cubic LaPd3(100)/trigonal Te(10-10)
functional: r2SCAN+rVV10
shortest nearest-neighbour distance across the interface: 2.57 Å
dipole-induced potential shift at the interface: -1.61 eV